According to r²SCAN, triclinic InAg4F7 (space group P-1, no. 2) has an electron polaron coupling constant α of 4.41, an electron polaron stabilization energy of 115 meV, an electron polaron effective mass of 1.8 m_e, an α_h of 15.3 and a mean LO phonon frequency ω_LO of 25 meV. According to r²SCAN, Pr2ThS5 (space group Pnma) has an electron polaron coupling constant α of 1.35, an electron polaron stabilization energy of 49 meV, an electron polaron effective mass of 0.82 m_e, an α_h of 1.53, an E_b (hole polaron) of 55 meV and a mean LO phonon frequency ω_LO of 35 meV. At the r²SCAN level, taaffeite (Al8BeMg3O16) shows an electron polaron coupling constant α of 1.63, an electron polaron stabilization energy of 169 meV, an electron polaron effective mass of 0.56 m_e and a mean LO phonon frequency ω_LO of 102 meV. At the r²SCAN level, monoclinic GaBeCuSe3 (space group Cm, no. 8) shows an electron polaron coupling constant α of 0.235, an electron polaron stabilization energy of 9.0 meV, an electron polaron effective mass of 0.17 m_e, an α_h of 0.657, an E_b (hole polaron) of 26 meV and a mean LO phonon frequency ω_LO of 38 meV. At the r2SCAN+rVV10 and r2SCAN level, trigonal Bi4GeTe6S (space group P-3m1, no. 164) shows an electron polaron coupling constant α of 0.580, an electron polaron stabilization energy of 8.9 meV, an α_h of 0.477, an E_b (hole polaron) of 7.4 meV, a polaron-renormalised hole mass of 0.22 m_e and a mean LO phonon frequency ω_LO of 16 meV. At the r²SCAN level, In(SeO3)F (space group P21/m) shows an electron polaron coupling constant α of 2.61, an electron polaron stabilization energy of 137 meV, an electron polaron effective mass of 1.1 m_e, an α_h of 4.72, an E_b (hole polaron) of 259 meV and a mean LO phonon frequency ω_LO of 51 meV. According to r2SCAN+rVV10 and r2SCAN, monoclinic AgLaTe2 (space group P21/c, no. 14) has an electron polaron coupling constant α of 0.694, an electron polaron stabilization energy of 13 meV, an electron polaron effective mass of 0.37 m_e, an α_h of 0.725, an E_b (hole polaron) of 13 meV and a polaron-renormalised hole mass of 0.35 m_e. According to r²SCAN, triclinic ZnCsBP2O8 (space group P-1, no. 2) has an electron polaron coupling constant α of 3.80, an electron polaron stabilization energy of 171 meV, an electron polaron effective mass of 1.3 m_e and a mean LO phonon frequency ω_LO of 43 meV.